formula; symmetry; functional; result
K2W3O9(TeO3); P21/c; r2SCAN, harmonic; "band-edge frequency ratio f_upper/f_lower of the first phononic bandgap calculated with r2SCAN (1 if no gap exists) 1.18; highest frequency in the r²SCAN phonon dispersion 984 cm⁻¹; minimum optical phonon frequency at q = 0 (r2SCAN, imaginary given as negative) 37 cm⁻¹; mean vibration frequency of tellurium atoms with the r²SCAN meta-GGA 184 cm⁻¹; 1D u_rms(Te) at 298 K (r2SCAN) 0.086 Å; 1D u_rms(Te) at 0 K (r2SCAN) 0.0349 Å"
stannite Cu2HgGeS4; I-42m; r2SCAN, harmonic; "band-edge frequency ratio f_upper/f_lower of the first phononic bandgap calculated with r2SCAN (1 if no gap exists) 1.06; highest frequency in the r²SCAN phonon dispersion 386 cm⁻¹; minimum optical phonon frequency at q = 0 (r2SCAN, imaginary given as negative) 45 cm⁻¹; mean vibration frequency of copper atoms with the r²SCAN meta-GGA 112 cm⁻¹; 1D u_rms(Cu) at 298 K (r2SCAN) 0.130 Å; 1D u_rms(Cu) at 0 K (r2SCAN) 0.0541 Å"